Compound & Symmetry & Case & Functional & Result \\
\hline
SiC3 & P-4m2 & (001) in-plane biaxial strain of +3% & Tersoff (force field) & strain energy per atom 126.7 meV per atom; mean biaxial stress (tension positive) 47.03 GPa \\
Al2TeSe & R3m & 2D form, 2L & PBE+D3(BJ) & cleaving energy 0.30 J m⁻² \\